DFT results

compound  space group  case  theory  remark  result
HoK3O8P2  P21/m  T/K = 600  r2SCAN meta-GGA  -  phonon thermal conductivity in the a direction inside one 100 nm grain 0.70 W/(m·K); intragrain lattice thermal conductivity along b for a grain size of 100 nm 1.0 W/(m·K); lattice thermal conductivity along the c axis within a single 100 nm grain 0.93 W/(m·K)
amorphous B74N26 (2.911 g/cm3)  -  -  r2SCAN+rVV10  a learned potential made the glass  isotropic pressure 8.3 GPa
lead magnesium sulfide (PbMgS2)  Pmmn  at the lattice parameters of BaMgS2  HSEsol  -  theoretical band gap E_g 2.0 eV
Br3Li6N  Ibca  Pm_Li defect, Wyck. 16f, x/a = 0.18, y/b = 0.14, z/c = 0.69  r2SCAN with HSE06 band edges  -  zero-phonon line for hole capture in charge state +1 2.25 eV; reorganisation energy λ for hole capture by a centre of charge +1 1.08 eV; mean phonon energy ħω for hole capture at q = +1 36 meV; classical hole capture barrier (q = +1) 0.32 eV; peak photon energy emitted if hole capture by the +1 charge state is radiative 1.18 eV; emission FWHM at 300 K for hole capture in charge state +1 0.60 eV
HfZrFe2  P4/mmm  -  r2SCAN meta-GGA  -  Fe-projected spin moment magnitude from a calculation with spin-orbit coupling 1.25 Bohr magnetons
La4OsRhCl2  P2/m  -  r2SCAN+rVV10  -  CIELAB lightness L* 66; a* (CIELAB colour) 0.00; CIELAB b* -3; C*_ab 3
ClH12N7P2  P-1  -  r2SCAN+rVV10  -  average P Bader charge 3.68 e; average N Bader charge -1.73 e; average H Bader charge 0.46 e; average Cl Bader charge -0.78 e
AsBaNSn2  Pna21  -  r2SCAN+rVV10  -  formation energy from the elements -0.5 eV/atom
barium indium germanide (Ba8In2Ge)  C2/m  -  r2SCAN meta-GGA  -  volume magnetization μ_0M 0.046 T; electron spin polarisation at ε_F 85 %
ScZnAlO4  R3m  -  PET-OMAD-S (machine-learned potential)  without LO-TO splitting  maximum zone-center phonon frequency (no LO-TO splitting) 685 cm^-1
Ni(111) on SrMoO4(001) (scheelite structure)  -  -  r2SCAN+rVV10 with HSE06 band edges  -  electron barrier height 1.04 eV
sodium strontium uranium sulfide (Na3Sr2US6)  C2/m  -  HSE06 hybrid DFT  -  theoretical band gap E_g 2.9 eV
barium magnesium silicide (BaMgSi)  Pnma  (001) surface, outermost layer Ba, subsurface Si, from the bulk band edges  HSE06 hybrid DFT  -  surface ionization potential 2.0 eV
AsBiCuO5  P-1  -  r2SCAN+U  -  nearest-neighbour As–O distance 1.68 Å; nearest-neighbour Cu–O distance 1.95 Å; nearest-neighbour Bi–O distance 2.13 Å
BaAgSi  P213  -  r2SCAN meta-GGA  -  unscreened intraband plasma energy 1.54 eV; lowest plasmon excitation energy 1.08 eV; width of the transparency window above the plasmon 0.00 eV; solar absorptivity of the opaque material 53 %; VLT (10 nm film) 25 %; mean imaginary dielectric constant ε₂ due to interband transitions at wavelengths of 800 to 2500 nm 22
V5Fe  Cmmm  -  r2SCAN meta-GGA  -  volume magnetization μ_0M 0.003 T; electron spin polarisation at ε_F 13 %